Simulation summary

Sc3Zr13 (space group Amm2) | DFT (r2SCAN) | states at the Fermi level: 0.72 per eV per atom
intermetallic CaAu₆Zn₃ (space group P1, No. 1) | DFT (r2SCAN) | states at the Fermi level: 0.37 per eV per atom
lithium americium antimonide Li₄AmSb₂ (space group R-3m, No. 166) | DFT (r2SCAN) | states at the Fermi level: 0.12 per eV per atom
Pd3In7 (space group Im-3m) | DFT (r2SCAN) | states at the Fermi level: 0.17 per eV per atom
PuSi₂ (plutonium disilicide) (space group P6/mmm, No. 191) | DFT (r2SCAN) | states at the Fermi level: 0.42 per eV per atom
intermetallic Ni₃AuAl₂ (space group P4/mmm, No. 123) | DFT (r2SCAN) | states at the Fermi level: 0.48 per eV per atom
ScCd2Sn (space group P4/mmm) | DFT (r2SCAN) | states at the Fermi level: 0.31 per eV per atom
CaLa3Co8P8 (space group P4/mmm) | DFT (r2SCAN) | states at the Fermi level: 0.53 per eV per atom
yttrium nickel iridium germanide Y₂Ni₄IrGe₃ (space group P-4m2, No. 115) | DFT (r2SCAN) | states at the Fermi level: 0.80 per eV per atom
intermetallic Mg₆Ag₅Ga (space group Cmmm, No. 65) | DFT (r2SCAN) | states at the Fermi level: 0.27 per eV per atom
Hf2Ni6Al (space group P-3m1) | DFT (r2SCAN) | states at the Fermi level: 0.43 per eV per atom
Cr3Mn3P2 (space group C2) | DFT (r2SCAN) | states at the Fermi level: 0.57 per eV per atom